Calculated properties

Calculations on Te on the S site (Te$_\text{S}$) in HfCu$_{2}$Te$_{2}$S (C2/m) (growth conditions most conducive to defect formation) with r2SCAN with HSE06 band edges (remark: Its formation energy is below zero at every Fermi level, so either the crystal takes up this defect in bulk, or a competing phase that would limit it isn't listed) yield a formation energy with the Fermi level at midgap of -0.19 eV. Calculations on the (110) surface plane of HfY$_{3}$N$_{4}$ (Cmmm) (terminated by a half-occupied layer of Y, with 2 N beneath) with r2SCAN yield a WF of 3.34 eV. With PBEsol, we obtain for a neutral Mn-on-Si antisite (5-fold site) in LaYMn4Si4 (P4/mmm) (30-atom cell) (remark: doubtful) a density of states within about 0.4 eV of the Fermi energy of 0.754 states/eV per atom, a spin polarization near the Fermi level of -14.55 %, a net spin magnetisation per cell of 17.05 Bohr magnetons and a maximum local spin moment of 1.796 Bohr magnetons. Calculations on VMo2Al (P42/mmc) with r2SCAN yield a mean atomic volume of 14.7 Å³/atom.